According to r2SCAN meta-GGA, tetragonal NaLaBe4N4 in I422, no. 97 has a compression modulus of 121 GPa.